When Ba2CaO3 (barium calcium oxide) (P-3m1) is calculated with r2SCAN, the vibrational contribution to the entropy at 50 K is 20.4 J/(mol K), the vibrational contribution to the entropy at 100 K is 63.6 J/(mol K), the vibrational contribution to the entropy at 200 K is 138.0 J/(mol K), the vibrational contribution to the entropy at 298 K is 190.8 J/(mol K), the vibrational contribution to the entropy at 600 K is 290.4 J/(mol K) and the vibrational contribution to the entropy at 1000 K is 366.0 J/(mol K).